Simulation summary

Formula & Space group & Case & Functional & Tensile surface stress averaged over directions [N/m] \\
\hline
Sc$_{3}$Ge$_{7}$ & Cmmm & (110) surface, terminated by half a layer of Ge, with Ge and Sc beneath & r²SCAN & 1.6 \\
CrB-type yttrium monosilicide & Cmcm & (010) surface, Y-terminated, with Si beneath & r²SCAN & 1.4 \\
perovskite strontium ferrate(IV) & - & (210) surface, terminated by half a layer of SrO, with FeO$_{2}$ beneath & r²SCAN & 0.3 \\